Computed values

Q: What does MPB, on r2SCAN with the gap of HSE06 give for LuTa$_3$O$_9$ (P2$_1$/m)?
A: The min. wavelength for anomalous dispersion (negative β$_2$) in a waveguide is 613 nm.

Q: What does MPB, on r2SCAN with the gap of HSE06 give for ScInTe$_3$ (R3m) (remark: the shortest wavelength that was tried)?
A: The min. wavelength for anomalous dispersion (negative β$_2$) in a waveguide is 1108 nm.